Simulation summary

| formula | space group | case | theory | vacancy-induced change in total magnetic moment [Bohr magnetons] |
|---|---|---|---|---|
| Ca₂PbZrO₆ | R3̄, No. 148 | neutral oxygen-site vacancy (V_O) | r2SCAN meta-GGA | 0.00 |
| Rh₃CuGa₂ | P3̄m1, No. 164 | neutral gallium-site vacancy (V_Ga) | r2SCAN meta-GGA | 0.00 |
| CaAl₂Te₄ | I422, No. 97 | neutral calcium-site vacancy (V_Ca) | r2SCAN meta-GGA | 0.00 |
| YWN₂ | Pnma, No. 62 | neutral tungsten-site vacancy (V_W) | r²SCAN+rVV10 | 0.00 |
| NiCuAl₂ | Fm3̄m, No. 225 | neutral copper-site vacancy (V_Cu) | r2SCAN meta-GGA | 0.00 |
| ZnHfN2 | P3m1 | neutral N vacancy | r2SCAN meta-GGA | 0.00 |
| YBi15O24 | Pm | neutral O vacancy | r2SCAN meta-GGA | 0.00 |
| monoclinic Li₂ZrO₃ | C2/c, No. 15 | neutral oxygen-site vacancy (V_O) | HSE06 hybrid DFT | 0.00 |